DFT results

1. IrPd (space group P4/mmm): DFT (PBEsol) (remark: without LO-TO splitting) top optical phonon 213 cm⁻¹
2. δ-AuSn (space group P63/mmc), +1% uniaxial strain along [0001]: DFT (r2SCAN) (remark: without LO-TO splitting) top optical phonon 149 cm⁻¹
3. olivine-type LiLuSiO4: DFT (r2SCAN) (remark: without LO-TO splitting) top optical phonon 1049 cm⁻¹
4. CuAg2VS3Se (space group Cm): DFT (r2SCAN) (remark: without LO-TO splitting) top optical phonon 414 cm⁻¹